First-principles data

At the HSE06 level, Se in place of Ge at the interface of PdGe(001) on Ge(111) (1.2×10¹⁴ per cm²) (remark: an idealized interface; the same calculation in r2SCAN failed its lab check) shows an energy on the substitutional site in the interior of Ge relative to the main interface site of 2.43 eV, an energy at the substitutional site in the third Ge atomic layer relative to the main interface site of 1.36 eV, an impurity energy on the Ge sublattice in the first atomic plane of PdGe, referenced to the principal interfacial site of 0.00 eV and an energy at the Ge site in bulk PdGe relative to the main interface site of 1.48 eV.
According to r²SCAN+U shifted to the HSE06 gap, Co3Fe4P6O24 [#2] has a direct-transition absorption onset at α = 1 × 10⁴ cm⁻¹ of 3.16 eV, a calculated absorption threshold measured from the band-gap energy of 0.41 eV, a direct-transition absorption onset at α = 10 × 10⁴ cm⁻¹ of 3.75 eV, a direct-transition absorption coefficient α(589 nm) of 0.00 per μm and a η_max of an ideal 0.5 μm thick solar cell (direct transitions only) of 3.9 %.